MACE-MPA-0 (machine-learned potential) run on La5Bi4Sb in Immm finished: unit cell volume = 736.2 Å³, number of atoms in the cell = 20
DFT-r2SCAN run on BeZnP4 in P43 finished: unit cell volume (Z = 4) = 431.8 Å³, volume per atom = 17.99 Å³
PBEsol+D3(BJ) run on In4Al3P7 in R3m finished: unit cell volume (hexagonal axes) = 961.0 Å³, number of formula units Z = 3, volume per atom = 22.88 Å³
DFT-r2SCAN run on ScZrTiAl in P4/nmm finished: unit cell volume = 157.3 Å³, number of atoms in the cell = 8
DFT-r2SCAN run on Pu2Pd2In in P4/mbm finished: unit cell volume (Z = 2) = 229.2 Å³
Stillinger-Weber (force field) run on Cd2HgS2Te in P3m1 finished: unit cell volume = 165.7 Å³, number of formula units Z = 1
DFT-HSE06 run on Ga2B2N3As in Cm finished: unit cell volume = 168.1 Å³, number of formula units Z = 2
DFT-PBEsol run on BaTaO3 in Pm-3m finished: unit cell volume (Z = 1) = 67.44 Å³
DFT-PBEsol run on CuAg3Sb4 in Cm finished: unit cell volume (16 atoms) = 336.7 Å³
DFT-r2SCAN run on Re2AlSi3 in Amm2 finished: unit cell volume (12 atoms) = 158.6 Å³
DFT-HSE06 run on Rb4CuAuC4 in R-3m finished: unit cell volume (hexagonal axes) = 882.9 Å³, number of formula units Z = 3
DFT-r2SCAN run on Pd2AuHg in Fm-3m finished: unit cell volume (Z = 4) = 269.8 Å³, volume per atom = 16.86 Å³